crystal & space group & system & functional & result & lab value \\
\hline
alpha-Na3PO4 & P-42_1c, tetragonal & - & r2SCAN meta-GGA & main component V_zz of the EFG tensor at P 0.57 ×10²¹ V/m²; asymmetry parameter of the electric field gradient at P 0.87 & - \\
rhombohedral Sn3PoS8 & R-3m, rhombohedral & - & r2SCAN+rVV10 & ab-plane effective electron mass 0.41 m0; m_e*[001] 0.61 m0 & - \\
rhombohedral CaSn(BO3)2 & R-3, rhombohedral & Sb_Sn & r2SCAN with HSE06 band edges & ZPL energy for hole capture by the -1 charge state 3.86 eV; reorganisation energy λ for hole capture by a centre of charge -1 1.39 eV; average phonon energy ⟨ħω⟩ for hole trapping at a defect of charge -1 71 meV; lower limit on the Huang–Rhys factor for hole capture by a center of charge -1 19.5; ΔE_b (classical, nonradiative hole capture, q = -1) 1.10 eV; free-to-bound emission peak (radiative hole capture, initial q = -1) 2.48 eV & - \\
monoclinic Na3LiNp2N6 & C2/m, monoclinic & - & r2SCAN meta-GGA & calculated minimum direct band gap 0.98 eV; calculated band gap with SOC 0.46 eV & - \\
monoclinic NbMnNi4 & C2/m, monoclinic & - & r2SCAN meta-GGA & incompressibility 192 GPa & - \\
orthorhombic LaPd6In6 & Immm, orthorhombic & - & r2SCAN meta-GGA & enthalpy of formation -0.61 eV atom⁻¹ & - \\
tetragonal YNiIrGe2 & I-4m2, tetragonal & - & r2SCAN meta-GGA & main component V_zz of the EFG tensor at Ge -5.35 ×10²¹ V/m²; asymmetry parameter of the electric field gradient at Ge 0.84; absolute value of the nuclear quadrupole coupling constant of germanium 25.3 MHz; Ge NQR frequency ν_NQR (highest line) 3.97 MHz & - \\
hexagonal AgBiSeS & P6_3mc, hexagonal & - & r2SCAN+rVV10 & volume 25.8 Å³ per atom & - \\
pyrite-type SnN2 & - & - & r2SCAN-L & volume 11.1 Å³ per atom & - \\
rhombohedral NiAl6 & R-3, rhombohedral & (10-10) surface, t_film = 10.5 Å & HSE06 hybrid DFT & work function 4.15 eV & - \\
rhombohedral NaCl & R3m, rhombohedral & - & TASK & effective mass of electrons 0.53 m0 & - \\
Sc5PtZn4 & P4/mmm & - & r2SCAN meta-GGA & volume-normalised absorption cross-section of a small spherical particle in water over 400–700 nm 20 μm²/μm³; volume-normalised absorption cross-section of a small spherical particle in water over 700–1350 nm 7.7 μm²/μm³ & - \\
trigonal FeCoRuGe & P3m1, trigonal & P3m1 ordering, 67% unlike pairs & GGA-PBEsol & volume 12.2 Å³ per atom & - \\
monoclinic C8H12BrN3O3S & P2_1, monoclinic & - & r2SCAN+rVV10 & E(VB) − E(VB−1) 0.00 eV & - \\
orthorhombic Ca3Pd2Bi3 & Cmcm, orthorhombic & - & r2SCAN meta-GGA & mass per unit volume 7.55 g/cc; E_hull (compound itself excluded from the hull) 24 meV/atom; crystal binding energy relative to isolated atoms 3.49 eV atom⁻¹; density of states at the Fermi level 0.32 per eV per atom & - \\
V5Ru4Ir & P4/mmm & - & r2SCAN meta-GGA & magnetic ordering temperature in the mean-field approximation 273 K; Curie–Weiss temperature 171 K; magnon energy bandwidth 415 meV & - \\
tetragonal Gd9Bi5O5 & P4/n, tetragonal & - & r2SCAN meta-GGA & shear modulus G 37.8 GPa; Young's modulus (Y) 97.1 GPa; transverse contraction ratio 0.28; mass per unit volume 9.16 g/cc; K 74.8 GPa; universal anisotropy factor A_U 1.3 & - \\
Ti2RhN & R-3m & - & GGA-PBEsol & incompressibility 229 GPa & - \\
SrScNiAs2 & I-4m2 & - & GGA-PBEsol & enthalpy of formation -0.93 eV atom⁻¹ & - \\
monoclinic Sr3NiInO6 & C2/c, monoclinic & - & r2SCAN+U & dE_g/dP 0.6 meV/GPa; calculated change in band gap per unit volumetric strain -0.07 eV; calculated volume deformation potential of the minimum direct band gap -0.09 eV; logarithmic volume derivative of the magnetic moment 0.89; K 118 GPa & - \\
monoclinic MnAu2F8 & P2_1/c, monoclinic & - & r2SCAN+U shifted to the HSE06 gap & n_∞ 1.79; ion-clamped dielectric constant 3.21; optical constant n at 589 nm 1.92; birefringence Δn at long wavelengths 0.318; double refraction for 589 nm light 0.443; photon energy hν at the 1 per micron onset of direct absorption 2.66 eV & - \\
B20 RuSi & - & - & HSE06 with spin-orbit coupling & HSE06 direct–fundamental gap difference including SOC 0.09 eV; SOC-induced band gap narrowing (HSE06) 0.10 eV & - \\
tetragonal InAs & P4_2/mnm, tetragonal & - & HSE06 hybrid DFT & calculated band gap E_g 0.51 eV & InAs (phase not stated): band gap 0.36 eV (direct, approximate value) \\
PbAcTaO6 & P-31c & - & r2SCAN meta-GGA & minimum tantalum–oxygen bond distance d_min 2.00 Å; minimum lead–oxygen bond distance d_min 2.17 Å; minimum actinium–oxygen bond distance d_min 2.56 Å & - \\